DFT results

At the r2SCAN+rVV10 level, Cs2LiThBr6 (cesium lithium thorium bromide) in R-3m shows a maximum magnetic moment on an individual atom of 0.28 μ_B, a saturation magnetic polarisation Js of 0.00 T and an energy of the lowest non-ferromagnetic order relative to the ferromagnetic state of -2 meV per magnetic atom. At the DFT (r2SCAN) level, Na2CuFe2O6 (sodium copper iron oxide) in C2 shows a maximum magnetic moment on an individual atom of 3.80 μ_B, a saturation magnetic polarisation Js of 0.00 T and an energy of the lowest non-ferromagnetic order relative to the ferromagnetic state of -53 meV per magnetic atom. At the DFT (r2SCAN) level, Na3Be3SiAs2 in P-6m2 shows a maximum magnetic moment on an individual atom of 0.07 μ_B, a saturation magnetic polarisation Js of 0.03 T, an abs(P(EF)) of 10 % and an energy of the lowest non-ferromagnetic order relative to the ferromagnetic state of 6.4 meV per magnetic atom. According to r2SCAN+U, Sr3MnO4 (strontium manganese oxide) in Fmmm has a maximum magnetic moment on an individual atom of 3.81 μ_B, a saturation magnetic polarisation Js of 0.00 T and an energy of the lowest non-ferromagnetic order relative to the ferromagnetic state of -86 meV per magnetic atom. According to DFT (r2SCAN), ScMgGa intermetallic in P-62m has a maximum magnetic moment on an individual atom of 0.22 μ_B, a saturation magnetic polarisation Js of 0.09 T, an abs(P(EF)) of 6 % and an energy of the lowest non-ferromagnetic order relative to the ferromagnetic state of 3 meV per magnetic atom. At the DFT (r2SCAN) level, RbCuCl3 (rubidium copper chloride) in Pnma (remark: the magnetic order is undecided) shows a maximum magnetic moment on an individual atom of 0.59 μ_B, a saturation magnetic polarisation Js of 0.09 T and an energy of the lowest non-ferromagnetic order relative to the ferromagnetic state of 2 meV per magnetic atom. At the r2SCAN+rVV10 level, CrTeI in I41md shows a maximum magnetic moment on an individual atom of 3.21 μ_B and a saturation magnetic polarisation Js of 0.40 T. At the hybrid DFT (HSE06) level, K6Co4O11 (potassium cobalt oxide) in C2/m shows a maximum magnetic moment on an individual atom of 2.97 μ_B and a saturation magnetic polarisation Js of 0.00 T. According to DFT (r2SCAN), LuCo4B4 (lutetium cobalt boride) in P4_2/nmc has a maximum magnetic moment on an individual atom of 0.61 μ_B, a saturation magnetic polarisation Js of 0.00 T, an abs(P(EF)) of 0.0 % and an energy of the lowest non-ferromagnetic order relative to the ferromagnetic state of -5 meV per magnetic atom. At the DFT (PBE) level, double perovskite LiPr2IrO6 (remark: 4f moments left out) shows a maximum magnetic moment on an individual atom of 0.81 μ_B, a saturation magnetic polarisation Js of 0.19 T, an abs(P(EF)) of 99 % and an energy of the lowest non-ferromagnetic order relative to the ferromagnetic state of 4 meV per magnetic atom. According to r2SCAN+U, Na2MoF6 (sodium molybdenum fluoride) in P-31m (remark: the magnetic order is undecided) has a maximum magnetic moment on an individual atom of 1.13 μ_B, a saturation magnetic polarisation Js of 0.19 T and an energy of the lowest non-ferromagnetic order relative to the ferromagnetic state of 0.0 meV per magnetic atom. At the DFT (r2SCAN) level, HgNb3S6 (mercury niobium sulfide) in P-6m2 shows a maximum magnetic moment on an individual atom of 0.41 μ_B, a saturation magnetic polarisation Js of 0.00 T, an abs(P(EF)) of 0.0 % and an energy of the lowest non-ferromagnetic order relative to the ferromagnetic state of -8 meV per magnetic atom. According to r2SCAN+rVV10, LiNi2FeO4 in I4/mmm has a maximum magnetic moment on an individual atom of 3.84 μ_B, a saturation magnetic polarisation Js of 0.00 T and an energy of the lowest non-ferromagnetic order relative to the ferromagnetic state of -187 meV per magnetic atom. According to DFT (r2SCAN), Sr2MnFeO6 (strontium manganese iron oxide) in Fm-3m has a maximum magnetic moment on an individual atom of 3.12 μ_B, a saturation magnetic polarisation Js of 0.73 T, an abs(P(EF)) of 88 % and an energy of the lowest non-ferromagnetic order relative to the ferromagnetic state of 8 meV per magnetic atom. At the DFT (r2SCAN) level, Ba2LaTi2O7 in I4/mmm (remark: the magnetic order is undecided) shows a maximum magnetic moment on an individual atom of 0.18 μ_B, a saturation magnetic polarisation Js of 0.00 T, an abs(P(EF)) of 0.0 % and an energy of the lowest non-ferromagnetic order relative to the ferromagnetic state of -1 meV per magnetic atom. According to DFT (r2SCAN), RhV2O6 in P42/mnm has a maximum magnetic moment on an individual atom of 0.52 μ_B, a saturation magnetic polarisation Js of 0.13 T, an abs(P(EF)) of 100 % and an energy of the lowest non-ferromagnetic order relative to the ferromagnetic state of 27 meV per magnetic atom.